Calculated properties

According to HSE06 hybrid DFT, F_Te in ordered Mg0.5Cd0.5Te (space group P-4m2, no. 115) has a (+1/-1) thermodynamic transition level above the valence band edge of 1.70 eV and a (+1/-1) thermodynamic transition level below the conduction band edge of 0.66 eV.
At the HSE06 hybrid DFT level, interstitial Cu in amorphous Hf2Si2O5N2 (mean over sites) (remark: this method failed its lab check in oxides; a learned potential made the glass) shows a (+1/-1) thermodynamic transition level above the valence band edge of 3.27 eV and a (+1/-1) thermodynamic transition level below the conduction band edge of 1.12 eV.